Calculated properties

| Crystal | Symmetry | System | Theory | Result |
|---|---|---|---|---|
| tetragonal Pd5HgS | P4/mmm | - | r2SCAN meta-GGA | density of states at the Fermi energy including spin-orbit interaction 0.34 per eV per atom |
| hexagonal TmNi2Al3(11-20) | P6/mmm | half a layer of Al termination above Tm3Ni2Al | r2SCAN meta-GGA | work function Φ 4.03 eV |